Calculated properties

the 4H polytype of SiC containing 10^19.95 Al dopant atoms/cm³ after growth at 2200 °C in a 10^−1 bar hydrogen ambient with anion share 0.5 was studied in VASP (PBEsol) (remark: hydrogen from H2 or its compound with the anion, whichever gives it the lower chemical potential), where its log₁₀(p/cm⁻³) equals 19.32, its log₁₀(compensating charge density/cm⁻³) equals 16.25 and its chemical-potential supersaturation equals -0.662 eV.